Compound & Space group & Functional & Electron effective mass along a direction 16° from [101] [m₀] & Electron effective mass along b [m₀] & Electron effective mass along a direction 19° from [10−1] [m₀] \\
\hline
monoclinic Tl2Ag2PdO6 & C2/m & r²SCAN & 0.41 & 0.48 & 0.74 \\